| Formula | Space group | Functional | Result |
|---|---|---|---|
| Mg2Pb2SnS5 | R3m | MACE-MPA-0 (machine-learned potential) | volume of the conventional unit cell (hexagonal axes, 30 atoms) 688.0 Å³ |
| ordered FeSe0.5Te0.5 | P-6m2 | PET-OMat-S (machine-learned potential) | cell volume V 72.23 Å³; number of atoms in the cell 4 |
| niobium disulfide (NbS2) | P6_3/mmc | rVV10 | unit-cell volume (12 atoms) 236.8 Å³ |
| magnesium silicon phosphide (MgSiP2) | Pna2_1 | PBEsol | volume of the unit cell (16 atoms) 333.4 Å³ |
| Ge3 Ni4 Si1 Sr2 | Amm2 | r2SCAN | volume of the unit cell 351.0 Å³; number of formula units Z 2 |
| SrCaAu4Al2 | C2/m | r2SCAN | volume of the unit cell 719.6 Å³; number of atoms in the cell 32; volume per atom 22.49 Å³ |
| Hg1 Mn1 Te2 | P-4m2 | LDA | unit-cell volume 123.6 Å³; number of atoms in the cell 4; volume per atom 30.90 Å³ |
| Cu1 P2 Y1 | I-4m2 | PBEsol | conventional cell volume (8 atoms) 136.2 Å³ |